1. Cu₃NiCr₈Se₁₆ (space group R3m): r²SCAN energy above the convex hull 1 meV atom⁻¹, cohesive energy per atom 3.73 eV per atom, electronic density of states at the Fermi level N(EF) 0.32 per eV per atom, Sommerfeld parameter γ from the bare DOS at EF 21.6 mJ/(mol K²), density 5.75 g/cm³
2. Nb₃Fe₈Cu (space group R3m): r²SCAN energy above the convex hull 54 meV atom⁻¹, cohesive energy per atom 5.01 eV per atom, electronic density of states at the Fermi level N(EF) 0.79 per eV per atom, Sommerfeld parameter γ from the bare DOS at EF 22.3 mJ/(mol K²), density 8.29 g/cm³
3. Nb₄As₃ (space group Cmcm): r²SCAN energy above the convex hull 24 meV atom⁻¹, cohesive energy per atom 5.61 eV per atom, electronic density of states at the Fermi level N(EF) 0.50 per eV per atom, Sommerfeld parameter γ from the bare DOS at EF 8.33 mJ/(mol K²), density 8.08 g/cm³
4. Y₆Al₂CN (space group Fm3̄m): r²SCAN energy above the convex hull 0.0 meV atom⁻¹, cohesive energy per atom 5.24 eV per atom, electronic density of states at the Fermi level N(EF) 0.28 per eV per atom, Sommerfeld parameter γ from the bare DOS at EF 6.7 mJ/(mol K²), density 4.53 g/cm³